Computed values

formula & symmetry & theory & result \\
\hline
hexagonal Rb$_2$AuI & P$\bar{6}$m2 & DFT-PBE & unit cell volume 244.4 Å³; number of atoms in the cell 4; volume per atom 61.10 Å³ \\
tetragonal SbTeO & I4/mmm & DFT-r2SCAN & unit cell volume (Z = 4) 266.2 Å³ \\
monoclinic BeZn$_2$Si$_3$As$_6$ & C2 & DFT-r2SCAN & unit-cell volume 987.8 Å³; number of atoms in the cell 48; volume per atom 20.58 Å³ \\
Au8Ag3In2 & Cmmm & SevenNet-0 (machine-learned potential) & unit-cell volume 547.0 Å³; number of atoms in the cell 26 \\
hexagonal Ti$_2$RuC & P6$_3$/mmc & MACE-MPA-0 (machine-learned potential) & unit cell volume 101.4 Å³; number of formula units Z 2; volume per atom 12.67 Å³ \\
rhombohedral CdAs$_2$Cl$_2$ & R$\bar{3}$m & r2SCAN+D4 & conventional cell volume (hexagonal axes, Z = 3) 384.6 Å³; volume per atom 25.64 Å³ \\
orthorhombic K$_2$VF$_6$ & Cmcm & PBE+U & cell volume (36 atoms) 559.1 Å³; volume per atom 15.53 Å³ \\
trigonal CdHgZnSe$_3$ & P3m1 & DFT-PBE & unit cell volume (6 atoms) 169.5 Å³ \\
CuAu-ordered GaAlN$_2$ & - & DFT-r2SCAN & unit-cell volume 43.65 Å³; number of formula units Z 1 \\
Ti2VCrSi8 & P3221 & DFT-r2SCAN & conventional cell volume (Z = 3) 466.9 Å³ \\
orthorhombic TiCu$_3$Si$_3$ & Cmcm & DFT-r2SCAN & volume of the unit cell 1781 Å³; number of formula units Z 20; volume per atom 12.72 Å³ \\
rhombohedral Pt$_3$Ni$_4$ & R$\bar{3}$m & MEAM (force field) & unit cell volume (hexagonal axes) 273.6 Å³; number of formula units Z 3 \\
Ti2S3Se & Cm & DFT (LDA) & volume of the conventional unit cell 218.6 Å³; number of formula units Z 2 \\
rhombohedral WTeS$_6$ & R$\bar{3}$ & PET-OMAD-S (machine-learned potential) & volume of the conventional unit cell (hexagonal axes) 490.1 Å³; number of atoms in the cell 24 \\
MgIn2P4 & I-42d & r2SCAN+rVV10 & unit cell volume 679.0 Å³; number of atoms in the cell 28 \\
tetragonal PbS & I4/mmm & DFT (LDA) & unit cell volume (4 atoms) 99.43 Å³ \\
rhombohedral Mn$_2$Cu$_4$InSn & R$\bar{3}$m & DFT-r2SCAN & unit cell volume (hexagonal axes, 24 atoms) 354.5 Å³ \\
ZrSnSe4 & P-3m1 & PBE+D3(BJ) & cell volume V 150.1 Å³; number of formula units Z 1 \\
MnPd2Pt2Zn3 & Pmmm & DFT-r2SCAN & unit-cell volume 114.1 Å³; number of formula units Z 1; volume per atom 14.27 Å³ \\
cubic Hf$_3$Sn & Pm$\bar{3}$m & DFT-r2SCAN & unit cell volume 86.12 Å³; number of atoms in the cell 4; volume per atom 21.53 Å³ \\
rhombohedral K$_2$HN & R3m & SevenNet-0 (machine-learned potential) & unit cell volume (hexagonal axes, Z = 3) 246.8 Å³ \\
Cu2Ga2Te3Se & C2 & HSE06+D3 & cell volume V 398.4 Å³; number of atoms in the cell 16 \\
CsNaMg2As2 & P4mm & r2SCAN+D4 & cell volume V 173.2 Å³; number of formula units Z 1; volume per atom 28.86 Å³ \\
orthorhombic TiNbNi$_2$Cu & Ama2 & r2SCAN+rVV10 & cell volume (40 atoms) 541.4 Å³; volume per atom 13.54 Å³ \\
L12 NaPb$_3$ & - & DFT-r2SCAN & unit-cell volume 117.0 Å³; number of formula units Z 1 \\
orthorhombic Sn$_2$STe & Amm2 & rev-vdW-DF2 & conventional cell volume 225.9 Å³; number of formula units Z 2 \\
tetragonal Pb$_2$TeS & P4/mmm & DFT-PBE & conventional cell volume 125.9 Å³; number of formula units Z 1; volume per atom 31.46 Å³ \\
hexagonal SnGe & P$\bar{6}$m2 & PET-OMat-S (machine-learned potential) & unit cell volume 242.7 Å³; number of formula units Z 4 \\
orthorhombic AlBAsSb & Pmm2 & DFT-r2SCAN & volume of the unit cell (4 atoms) 83.17 Å³ \\
orthorhombic Ge$_2$SSe & Pmc2$_1$ & DFT (LDA) & cell volume 334.2 Å³; number of formula units Z 4 \\
orthorhombic MgSnO$_3$ & Cmcm & DFT-PBEsol & volume of the unit cell (20 atoms) 217.3 Å³; volume per atom 10.86 Å³ \\
tetragonal RbClF & I4/mmm & SevenNet-l3i5 (machine-learned potential) & cell volume 314.5 Å³; number of formula units Z 4 \\